At the r²SCAN level, Ru₅Al₆Ge (Immm) shows a C_abs/V of a small sphere in water (400–700 nm) of 16 μm²/μm³ and a C_abs/V of a small sphere in water (700–1350 nm) of 4.8 μm²/μm³.
According to r²SCAN, Ca₆IrPt (P3̄1c) has a C_abs/V of a small sphere in water (400–700 nm) of 43 μm²/μm³ and a C_abs/V of a small sphere in water (700–1350 nm) of 7.3 μm²/μm³.